CrBeLa<sub>3</sub>S<sub>7</sub> (P6<sub>3</sub>, #173); r²SCAN and HSE06; highest longitudinal-optic (LO) polar mode frequency 543 cm^-1
Sr<sub>7</sub>H<sub>12</sub>Cl<sub>2</sub> (P-6, #174); r2SCAN meta-GGA; highest longitudinal-optic (LO) polar mode frequency 1080 cm^-1
W<sub>6</sub>PCl<sub>17</sub> (C2, #5); r²SCAN+U+rVV10 and PBEsol+U; highest longitudinal-optic (LO) polar mode frequency 401 cm^-1
Ga<sub>4</sub>Ba<sub>3</sub>O<sub>9</sub> (P-1, #2); r2SCAN meta-GGA; highest longitudinal-optic (LO) polar mode frequency 760 cm^-1